First-principles data

tetragonal CuGa2AsSe2 (I-4m2, No. 119) | HSE | ε_inf: 8.87 | refractive index (RI): 2.98 | linear birefringence: 0.011 | sub-gap reflectivity R: 0.247 | optical polarizability: 23.0 Å³ per formula unit
trigonal HgVAsO6 (P312, No. 149) | HSE | computed band-gap energy: 2.17 eV
InTaO4 (C2/m), at 300 K | r²SCAN | median speed of heat-carrying phonons along the lowest-κ direction: 1.9 km s⁻¹ | median lifetime of heat-carrying phonons along the direction of lowest thermal conductivity: 14 ps
AlB2-type TaB2 (P6/mmm) | r²SCAN | magnetization M: 0.00 μ_B/atom
tetragonal YRhGa4Al (P4/mmm, No. 123) | r²SCAN | orbital-resolved DOS at EF for Y 4d (eV⁻¹ per Y atom): 0.31 | orbital-resolved DOS at EF for Rh 4d (eV⁻¹ per Rh atom): 0.28 | orbital-resolved DOS at EF for Ga 4s (eV⁻¹ per Ga atom): 0.040 | orbital-resolved DOS at EF for Ga 4p (eV⁻¹ per Ga atom): 0.20 | orbital-resolved DOS at EF for Al 3p (eV⁻¹ per Al atom): 0.19
rhombohedral Tl2SrSnCl6 (R3, No. 146) | r²SCAN+rVV10 | electron effective mass in the ab plane: 3.1 m0 | electron effective mass me* along the c direction: 0.69 m0
trigonal CuScS2 (P3m1, No. 156), copper vacancy (VCu), growth conditions giving the lowest defect formation energy | r²SCAN with HSE06 band edges | defect formation energy E^f for a mid-gap Fermi level: -0.26 eV
monoclinic RbLaW2O8 (C2/m, No. 12), barium dopant on a rubidium site (BaRb) | r²SCAN with HSE06 band edges (remark: further charges may be stable) | zero-phonon transition energy for hole capture by the q = 0 defect: 4.16 eV | structural relaxation energy after a defect of charge 0 captures a hole: 1.01 eV | average phonon energy for hole capture in charge state 0: 76 meV | lower bound on the HR factor for hole capture at charge 0: 13.3 | classical barrier ΔEb for non-radiative hole capture in the 0 charge state: 2.45 eV | peak emission energy Eem for hole capture at charge 0 (if radiative): 3.15 eV
monoclinic Ca3AlN3 (P2_1/c, No. 14), 300 K | r²SCAN | κ_lat: 3.3 W/(m·K) | isotope-pure lattice thermal conductivity (LTC): 3.3 W/(m·K) | lattice thermal conductivity including grain-boundary scattering (100 nm grains): 2.7 W/(m·K) | lattice contribution to the thermal diffusivity: 1.5 mm²/s | CV/V: 2.24 MJ/(m³ K) | heat-capacity-weighted anharmonic linewidth (% of frequency): 2.5
tetragonal BaWO4, (001) in-plane biaxial strain of -2% | DSH | computed band-gap energy: 8.13 eV
rhombohedral BaZn3(CO3)4 (R32, No. 155) | r²SCAN | no: 1.809 | refractive index for polarisation parallel to the c-axis: 1.621
triclinic SnMo2O5 (P-1, No. 2) | r²SCAN+rVV10 | cell volume per atom: 14.1 Å^3/atom